First-principles data

We ran r2SCAN meta-GGA on MgBeSe2 (space group No. 8) and found that its highest polar longitudinal frequency is 521 cm-1.
We ran r2SCAN and r2SCAN+rVV10 on C4H6FKN2O6S (space group No. 2) and found that its highest polar longitudinal frequency is 3639 cm-1.
When Ba2CaAl2As4 (space group No. 12) is calculated with r2SCAN and r2SCAN+rVV10, the highest polar longitudinal frequency is 388 cm-1.
We ran r2SCAN+U+rVV10 and HSE06 on RbTiBr3 (space group No. 2) and found that its highest polar longitudinal frequency is 257 cm-1.
When Ba3P3N7 (space group P2/c) is calculated with r2SCAN meta-GGA, the highest polar longitudinal frequency is 1150 cm-1.
When La2Ni2O5 (space group No. 84) is calculated with r2SCAN+U, the highest polar longitudinal frequency is 606 cm-1.
We ran r2SCAN and r2SCAN+rVV10 on ScSbSe3 (space group No. 160) and found that its highest polar longitudinal frequency is 286 cm-1.
We ran r2SCAN+U and HSE06 on ZnV3O8 (space group Iba2) and found that its highest polar longitudinal frequency is 1023 cm-1.
When GaSe2 (space group No. 2) is calculated with r2SCAN and r2SCAN+rVV10, the highest polar longitudinal frequency is 309 cm-1.
We ran r2SCAN and r2SCAN+rVV10 on CsTmS2 (space group No. 194) and found that its highest polar longitudinal frequency is 298 cm-1.
When cobalt ludwigite (Co3O2(BO3)) is calculated with r2SCAN+U and HSE06, the highest polar longitudinal frequency is 1364 cm-1.
When Ca2Sb2S5 (space group P21/c) is calculated with r2SCAN and r2SCAN+rVV10, the highest polar longitudinal frequency is 355 cm-1.
When InSnVF6 (space group No. 1) is calculated with r2SCAN+U+rVV10 and HSE06, the highest polar longitudinal frequency is 605 cm-1.
We ran r2SCAN and r2SCAN+rVV10 on InIrSe3 (space group No. 148) and found that its highest polar longitudinal frequency is 232 cm-1.
We ran r2SCAN meta-GGA on Ba2SrO3 (space group No. 164) and found that its highest polar longitudinal frequency is 427 cm-1.
We ran r2SCAN and r2SCAN+rVV10 on Sr4OCl6 (space group No. 186) and found that its highest polar longitudinal frequency is 425 cm-1.